DFT results

Calculations on the thallium neodymium selenide TlNdSe2 in #166 with HSE06 yield a Seebeck coefficient Sc of the undoped material at 900 K of 925 uV/K.